Formula & Symmetry & Theory & Result \\
\hline
wolframite-type GaTaO4 & P2/c & DFT-r2SCAN & Ga-projected mean phonon frequency 226 1/cm; Ta-projected mean phonon frequency 182 1/cm; O-projected mean phonon frequency 480 1/cm \\
Bi$_{2}$Sn$_{4}$Se$_{7}$ & C2/m & r2SCAN+rVV10 & centroid of the phonon DOS 91 1/cm; first-moment Debye temperature 174 K; largest gap in the phonon spectrum 0 1/cm; zero-point energy correction 16.9 meV/atom; specific heat capacity at constant volume c$_{V}$ (T = 298 K) 0.220 J g⁻¹ K⁻¹ \\
IrIn$_{3}$ & Pnma & DFT-r2SCAN & Ir-projected mean phonon frequency 110 1/cm; In-projected mean phonon frequency 112 1/cm \\
Cu$_{2}$InCrO$_{4}$ & P$\bar{3}$m1 & r2SCAN+U & Cu-projected mean phonon frequency 161 1/cm; In-projected mean phonon frequency 187 1/cm; Cr-projected mean phonon frequency 290 1/cm; O-projected mean phonon frequency 481 1/cm \\
Zn$_{8}$TeSe$_{7}$ & F$\bar{4}$3m & DFT-r2SCAN & Zn-projected mean phonon frequency 145 1/cm; Te-projected mean phonon frequency 128 1/cm; Se-projected mean phonon frequency 158 1/cm \\
NaNiAsO4 & R-3 & r2SCAN+U & Na-projected mean phonon frequency 143 1/cm; Ni-projected mean phonon frequency 229 1/cm; As-projected mean phonon frequency 331 1/cm; O-projected mean phonon frequency 457 1/cm \\
ThB$_{4}$O$_{8}$ & C2/c & DFT-r2SCAN & Th-projected mean phonon frequency 117 1/cm; B-projected mean phonon frequency 856 1/cm; O-projected mean phonon frequency 583 1/cm \\
SrCuSi$_{4}$O$_{10}$ & P4/ncc & DFT-r2SCAN & Sr-projected mean phonon frequency 132 1/cm; Cu-projected mean phonon frequency 225 1/cm; Si-projected mean phonon frequency 604 1/cm; O-projected mean phonon frequency 511 1/cm \\